First-principles data

r2SCAN predicts that ZnCd₃S₃Se [P3m1, trigonal] has a unit cell volume of 197.7 Å³, a number of atoms in the cell of 8 and a volume per atom of 24.71 Å³. MACE-MPA-0 (machine-learned potential) predicts that thiospinel Co₃S₄ has a volume of the conventional unit cell (56 atoms) of 800.2 Å³ and a volume per atom of 14.29 Å³. r2SCAN gives RhNi₂Fe [P4/mmm, tetragonal] a cell volume V (4 atoms) of 47.52 Å³. PBEsol predicts that CdInPSe [R3m] has a cell volume V (hexagonal axes) of 319.1 Å³ and a number of atoms in the cell of 12.